{"formula": "LiTl2PuF6 (lithium thallium plutonium fluoride)", "sg": "Pmmn", "xc": "r²SCAN+U", "formation enthalpy [eV atom⁻¹]": -3.0}
{"formula": "SrLaCuGe3 (strontium lanthanum copper germanide)", "sg": "Fmmm", "xc": "r²SCAN", "formation enthalpy [eV atom⁻¹]": -0.7}
{"formula": "CoGaGe (cobalt gallium germanide)", "sg": "F-43m", "xc": "SevenNet-l3i5 (machine-learned potential)", "formation enthalpy [eV atom⁻¹]": -0.2}
{"formula": "Ba4Zn2Si21 (barium zinc silicide)", "sg": "Ama2", "xc": "r²SCAN", "formation enthalpy [eV atom⁻¹]": -0.2}
{"formula": "RaSm2Mn2O7 (radium samarium manganese oxide)", "sg": "I4/mmm", "xc": "r²SCAN+U", "formation enthalpy [eV atom⁻¹]": -3.0}
{"formula": "CsVWO6 (cesium vanadium tungsten oxide)", "sg": "Ima2", "xc": "r²SCAN", "formation enthalpy [eV atom⁻¹]": -2.5}
{"formula": "La2PdNiBi2 intermetallic", "sg": "P-6m2", "xc": "AM05", "formation enthalpy [eV atom⁻¹]": -0.7}
{"formula": "W2MoCoB3 (tungsten molybdenum cobalt boride)", "sg": "Cmcm", "xc": "r²SCAN", "formation enthalpy [eV atom⁻¹]": -0.5}
{"formula": "Ca4ZrN4 (calcium zirconium nitride)", "sg": "P-1", "xc": "r²SCAN", "formation enthalpy [eV atom⁻¹]": -1.3}
{"formula": "Hf6Al2O", "sg": "P-3m1", "xc": "GGA-PBEsol", "formation enthalpy [eV atom⁻¹]": -0.8}
{"formula": "GaTaO4 (gallium tantalum oxide)", "sg": "I41/a", "xc": "r²SCAN", "formation enthalpy [eV atom⁻¹]": -2.7}
{"formula": "TbPdCu4 intermetallic", "sg": "F-43m", "xc": "r²SCAN", "formation enthalpy [eV atom⁻¹]": -0.4}
{"formula": "Mg3TlN (magnesium thallium nitride)", "sg": "Pm-3m", "xc": "DFT-LDA", "formation enthalpy [eV atom⁻¹]": -0.5}
{"formula": "BiSn3S6 (bismuth tin sulfide)", "sg": "P21/m", "xc": "r²SCAN+rVV10", "formation enthalpy [eV atom⁻¹]": -0.4}
{"formula": "2-MnP4", "xc": "rev-vdW-DF2", "formation enthalpy [eV atom⁻¹]": -0.4}
{"formula": "YSc2Te4 (yttrium scandium telluride)", "sg": "C2/m", "xc": "r²SCAN+rVV10", "formation enthalpy [eV atom⁻¹]": -1.5}